Simulation summary

crystal & space group & theory & result & experimental value \\
\hline
ordered Cs0.375Rb0.125K0.5Cl & R-3m & r2SCAN+rVV10 & energy above the ground-state hull 28 meV per atom; cohesive energy per atom 3.36 eV atom⁻¹; density ρ 2.75 g/cm³ & - \\
PdH6C4O4 & P21/m & r2SCAN+rVV10 & energy above the ground-state hull 184 meV per atom; cohesive energy per atom 4.64 eV atom⁻¹; density ρ 2.30 g/cm³ & - \\
Li2PbSnBr6 & R3 & r2SCAN+rVV10 & energy above the ground-state hull 28 meV per atom; cohesive energy per atom 3.10 eV atom⁻¹; density ρ 4.77 g/cm³; ΔH_f (incl. SOC) -1.200 eV atom⁻¹ & - \\
Li3YAc2Se6 & C2/m & r2SCAN+rVV10 & energy above the ground-state hull 26 meV per atom; cohesive energy per atom 4.73 eV atom⁻¹; density ρ 5.75 g/cm³; ΔH_f (incl. SOC) -1.974 eV atom⁻¹ & - \\
InS & Pnnm & r2SCAN & energy above the ground-state hull 0.0 meV per atom; cohesive energy per atom 3.38 eV atom⁻¹; density ρ 4.91 g/cm³ & density 5.18 g/cm³ \\
KNaWCl6 & P-31c & r2SCAN+U+rVV10 & energy above the ground-state hull 38 meV per atom; density ρ 2.99 g/cm³ & - \\
RbTl4F5 & I4/m & r2SCAN & energy above the ground-state hull 46 meV per atom; cohesive energy per atom 3.38 eV atom⁻¹; density ρ 7.62 g/cm³; ΔH_f (incl. SOC) -1.960 eV atom⁻¹ & - \\
C30H24CdN4O8 & P-1 & r2SCAN+rVV10 & energy above the ground-state hull 167 meV per atom; cohesive energy per atom 5.22 eV atom⁻¹; density ρ 1.73 g/cm³ & - \\